1. LiVO3 (P21/c): r2SCAN meta-GGA electronic permittivity by r2SCAN 3.68
2. alpha-beryllium sulfate: r2SCAN meta-GGA powder d 0.57 pm/V, largest d with pump and harmonic polarised alike 0.78 pm/V, Miller ratio 0.236 pm/V
3. Ge(Se$_{1-x}$S$_{x}$)$_{2}$ (x = 0.375) (No. 43), random solid solution: r2SCAN+rVV10 volume 28 Å³ per atom
4. LiMnF$_{4}$ (No. 109): r2SCAN+U shifted to the HSE06 gap onset of direct absorption at 1 per μm 4.01 eV, calculated onset above band gap 0.13 eV, onset of direct absorption at 10 per μm 4.09 eV, direct absorption at 589 nm 0.00 per μm, efficiency of an ideal solar cell 0.5 μm thick by direct absorption 0.0 %
5. Ge4Se9 (Pca21), Br on Se's site, site 4a at 0.15 0.34 0.48: r2SCAN+rVV10 with HSE06 band edges zero phonon line (hole capture at charge 0) 1.26 eV, relaxation energy (hole capture at charge 0) 0.67 eV, mean phonon energy (hole capture at charge 0) 15 meV, lower bound on the Huang Rhys factor (hole capture at charge 0) 44.7, classical barrier to nonradiative capture (hole capture at charge 0) 0.13 eV, emission peak if radiative (hole capture at charge 0) 0.58 eV
6. In$_{2}$SbTe (No. 123): Eliashberg theory (on r2SCAN's linear response, with PBEsol's spin-orbit correction) Sommerfeld coefficient γ in r2SCAN, with any correction for spin-orbit coupling 5.26 mJ/(mol K²), superconducting temperature by anisotropic Eliashberg theory in r2SCAN, with any correction for spin-orbit coupling 2.1 K, electron-phonon coupling λ 0.64, superconducting temperature by isotropic Eliashberg theory 2.0 K, spread of the superconducting gap over the Fermi surface in r2SCAN, with any correction for spin-orbit coupling 60 %, London penetration depth without defects in r2SCAN, with any correction for spin-orbit coupling 43 nm
7. Ba$_{2}$Pt$_{6}$CuSi (No. 166): r2SCAN meta-GGA plasma frequency 2.58 eV, rms Fermi velocity 3.87 ×10⁵ m/s, resistivity times mean free path 32.3 ×10⁻¹⁶ Ω m², lowest plasma frequency 1.15 eV, highest plasma frequency 3.06 eV, resistivity times mean free path along best axis 23.9 ×10⁻¹⁶ Ω m²
8. Ca$_{2}$BiF (No. 14), O atom occupying a Bi lattice site: r2SCAN+rVV10 with HSE06 band edges zero phonon line (hole capture at charge 0) 1.00 eV, relaxation energy (hole capture at charge 0) 0.40 eV, mean phonon energy (hole capture at charge 0) 24 meV, lower bound on the Huang Rhys factor (hole capture at charge 0) 16.6, classical barrier to nonradiative capture (hole capture at charge 0) 0.22 eV, emission peak if radiative (hole capture at charge 0) 0.60 eV
9. Ga$_{x}$Mo$_{1-x}$N (x = 0.75) (No. 186), random solid solution: r2SCAN meta-GGA mean sizes of spin moments in atomic spheres (Mo) 0.21 μB
10. Ir$_{4}$Zn$_{2}$InSn (No. 123): r2SCAN meta-GGA resistivity times mean free path along worst axis 19.1 ×10⁻¹⁶ Ω m²
11. Zr$_{4}$CuSi$_{4}$ (No. 12): r2SCAN meta-GGA nearest neighbours (Cu–Si) 2.38 Å, nearest neighbours (Si–Si) 2.42 Å, nearest neighbours (Zr–Si) 2.73 Å
12. Ca$_{5}$Mn$_{8}$O$_{13}$ (No. 160): r2SCAN+U elastic constant (C11) 243 GPa, elastic constant (C12) 105 GPa, elastic constant (C13) 87.2 GPa, elastic constant (C33) 235 GPa, elastic constant (C44) 65.2 GPa, elastic constant (C14) 13.6 GPa
13. Li$_{4}$NAt (No. 57): r2SCAN meta-GGA electrons per atom (filled shells, N 2p) 4.9, band centre from the valence band top (filled shells, N 2p) -0.35 eV, electrons per atom (filled shells, At 6p) 5.6, band centre from the valence band top (filled shells, At 6p) -2.69 eV
14. Ba$_{2}$TiS$_{4}$ (No. 62): r2SCAN+rVV10 electron density of states mass 1.2 m_e, effective density of conduction states at 300 K 3.1e+19 per cm³, distance to the next conduction band 0.09 eV, hole mass 1.2 m_e, hole density of states mass 1.4 m_e, effective density of valence states at 300 K 4.4e+19 per cm³
15. Pt (I4/mmm), Be substituting for Pt, 1 in 36: r2SCAN meta-GGA lattice constant a 2.771 Å, lattice constant c 3.948 Å, mean distance from the doped site to its 12 nearest neighbours 2.718 Å, change in volume per atom -0.928 %
16. BaCaZnP2 (Cmc21), (100) surface, 6.3 Å film: optPBE-vdW surface electron affinity 3.1 eV
17. cubic Si(100) covered by monoclinic TaON(111): r2SCAN+rVV10 with HSE06 band edges valence offset (film less substrate) -2.22 eV, conduction offset (film less substrate) -0.254 eV
18. Pd$_{7}$SbP$_{2}$ (No. 139): r2SCAN meta-GGA interband ε2 (3 eV) 12, interband ε2 (5 eV) 7.4
19. Pd$_{5}$Pt$_{2}$Ga$_{3}$ (No. 12): r2SCAN meta-GGA bulk modulus 182 GPa
20. BaSrCuO3 (C2/m): r2SCAN+U formation energy -2.3 eV per atom
21. Al8P6Te3 (P3m1): r2SCAN meta-GGA formation energy -0.6 eV per atom
22. Nb$_{2}$Ge (No. 70): r2SCAN meta-GGA bulk modulus 189 GPa
23. Sr$_{2}$YFe$_{3}$O$_{8}$ (No. 123): r2SCAN+U distance to the next valence band of its spin 1.24 eV
24. NaLa2NpO6 (P21/c): r2SCAN+U sizes of spin moments (with spin-orbit coupling, Np) 1.66 μB, net spin moment (with spin-orbit coupling) 1.89 μB per formula unit
25. Hf$_{3}$Sn$_{2}$O$_{8}$(101) surface (No. 14): r2SCAN meta-GGA (remark: perhaps lowered by a distortion) surface energy 1.1 J/m²
26. DyMg$_{3}$ (No. 225): r2SCAN meta-GGA shear modulus 29.7 GPa, Young's modulus 72.4 GPa, Poisson ratio 0.22, density 4.04 g/cm³, hydrostatic bulk modulus 43.1 GPa, universal anisotropy index 1.7
27. YPt2Si (Pnma), (101) surface, ending in Y over Y and Pt2Si: r2SCAN meta-GGA tensile surface stress averaged over directions 0.7 N/m
28. Ba$_{3}$GeO (No. 221): DFT (PBEsol) shear modulus (Hill average) 27.51 GPa, Young's modulus (Hill average) 67.76 GPa, elastic constant C11 85.04 GPa, elastic constant C12 20.58 GPa, elastic constant C44 24.75 GPa, Poisson's ratio (Hill average) 0.232
29. K$_{2}$TlMoCl$_{8}$ (No. 10): r2SCAN+U+rVV10 shifted to the HSE06 gap calculated onset above band gap 0.09 eV, onset of direct absorption at 10 per μm 2.52 eV, direct absorption at 589 nm 1.1 per μm, efficiency of an ideal solar cell 0.5 μm thick by direct absorption 14.5 %
30. Ag$_{2}$PbNpBr$_{8}$ (No. 2): r2SCAN+rVV10 magnetisation 0.093 T
31. TiN(110)/single-layer PtS$_{2}$: r2SCAN+rVV10 (remark: the sheet didn't stay whole) unrelaxed work of separation 2.05 J/m², spacing 2.18 Å, work function of the contact 3.07 eV, change of vacuum level on adding the sheet 2.15 eV
32. Tc (P63/mmc): r2SCAN meta-GGA shear modulus 153 GPa, Young's modulus 396 GPa [measured: Tc (hcp, P63/mmc): shear modulus 123 GPa (polycrystal, 298 K), Young's modulus 318 GPa (polycrystal, 298 K)]